DFT results

LiPuSnCl6 (space group P-31c) by r2SCAN+rVV10 -> calculated band gap 1.08 eV
orthorhombic rubidium platinocyanide (space group Imma, no. 74), H interstitial by r2SCAN with HSE06 band edges -> zero phonon line (hole capture at charge 0) 2.14 eV, relaxation energy (hole capture at charge 0) 0.68 eV, emission peak if radiative (hole capture at charge 0) 1.45 eV, emission width at 300 K (hole capture at charge 0) 0.48 eV
rhombohedral SrMgAg4Sn2 (space group R-3m, no. 166), 119Sn nuclear gamma resonance (NGR) spectrum by r²SCAN -> isomer shift against CaSnO3 or SnO2 (Sn) 1.93 mm/s, quadrupole splitting (Sn) -0.41 mm/s, field gradient Vzz (Sn) 4.99 ×10²¹ V/m², field gradient's asymmetry (Sn) 0.00
trigonal Pu2H2TeSe (space group P-3m1, no. 164) by r²SCAN -> field gradient Vzz (H) -0.42 ×10²¹ V/m², field gradient's asymmetry (H) 0.11, quadrupole coupling size (H) 0.029 MHz, highest NQR line (H) 0.023 MHz, field gradient Vzz (Te) 8.94 ×10²¹ V/m², field gradient's asymmetry (Te) 0.02
monoclinic Ba2LaNbO6 (space group C2/m, no. 12), Nb vacancy by r2SCAN with HSE06 band edges -> transition level above valence band (-3/-5) 2.35 eV, transition level below conduction band (-3/-5) 2.23 eV
orthorhombic Ca5Al2P6 (space group Pbam, no. 55), Ca vacancy, site 4g at 0.18 0.51 0, in the growth that favours it most by r2SCAN with HSE06 band edges (remark: further charges may be stable) -> formation energy with Fermi level in mid gap 1.56 eV
CoAl2Cr3S8 (space group R3m) by r2SCAN and HSE06 -> largest shear thickness coupling k2 1.9 %, largest clamped film e31f 0.38 C/m², largest harvesting figure 1.4 GPa
millerite (nickel sulphide) (space group R3m, no. 160) by PET-OMat-S (machine-learned potential) -> formation energy -0.35 eV/atom [experiment: formation enthalpy -82 kJ/mol (millerite, 298.15 K)]
MgMnGe (space group P4/nmm) by r2SCAN+rVV10 -> magnetic moment 1.16 μB/atom
orthorhombic Ti3MnN (space group Cmcm, no. 63) by r²SCAN -> volume 13.7 Å³/atom
PtTeS on PtTeSe by r2SCAN+rVV10 with HSE06 band edges -> electron barrier from the lower sheet into the upper -0.571 eV
rhombohedral CoAuSe2 (space group R-3m, no. 166) by r²SCAN -> interband onset 1.09 eV, sunlight absorbed by an opaque piece 58 %, daylight through a 10 nm film 26 %, width of hyperbolic range 0.00 eV, mean interband ε2 from 800 to 2500 nm 3.3
Fm-3m TiN(100) on R-3m RbSmO2(0001) by r2SCAN+rVV10 -> shortest distance across 3.39 Å, interface dipole 1.22 eV
double perovskite lanthanum cobalt manganese oxide (space group P21/c, no. 14), at 600 K by r2SCAN+U -> frequency below which heat is carried in 100 nm grains (50%) 63 cm-1, frequency below which heat is carried in 100 nm grains (90%) 313 cm-1
NiSi(001) deposited on RhF3(01-12) by r2SCAN+rVV10 (remark: this method failed a lab check: work of separation) -> work of separation 2.31 J/m²
cubic CaMgIr4 (space group F-43m, no. 216), 193Ir nuclear gamma resonance (NGR) spectrum by r²SCAN -> isomer shift against Ir metal (Ir) 1.17 mm/s